{"compound": "CaFeSi₄O₁₀", "space_group": "P4/ncc, #130", "method": "r2SCAN+U", "ρ_calc [g/cm3]": 2.95, "decomposition energy (negative if stable) [meV atom⁻¹]": 15}
{"compound": "Sc₃CuGa₃", "space_group": "C2/m, #12", "method": "DFT (r2SCAN)", "Sc 3d projected DOS at the Fermi level (states/eV per Sc atom)": 1.03, "Cu 3d projected DOS at the Fermi level (states/eV per Cu atom)": 0.13, "Ga 4s projected DOS at the Fermi level (states/eV per Ga atom)": 0.018, "Ga 4p projected DOS at the Fermi level (states/eV per Ga atom)": 0.30}
{"compound": "PtNiCu3", "space_group": "Imm2", "method": "DFT-LDA", "N(E) within ~0.2 eV of EF [states/eV per atom]": 0.693}
{"compound": "Sm₂O₂Se", "space_group": "P3̄m1, #164", "method": "hybrid DFT (HSE06)", "remark": "4f levels left out", "calculated direct gap Eg^dir [eV]": 3.56, "calculated Eg^SOC [eV]": 2.97}
{"compound": "LuMnNiGe₂", "space_group": "I4̄m2, #119", "method": "DFT (PBEsol)", "net magnetic moment μ [μ_B/atom]": 0.31}
{"compound": "MnFe₂Pd₂Ni₇", "space_group": "Pmm2, #25", "method": "vdW-DF", "remark": "doubtful: it includes the strain energy of another functional's geometry", "formation enthalpy [eV atom⁻¹]": -0.04}
{"compound": "glassy B0.37Al0.36Si0.27O0.96N0.45", "method": "r2SCAN+rVV10", "remark": "a learned potential made the glass", "volumetric mass density [g/cm3]": 2.518, "elastic modulus (E) [GPa]": 109.378, "mean cation coordination number": 3.659, "average bond distance [Å]": 1.656, "per-atom formation energy [eV atom⁻¹]": -2.242}
{"compound": "CsClF", "space_group": "I4/mmm", "method": "DFT (PBEsol)", "electron effective mass m* [mₑ]": 2.07}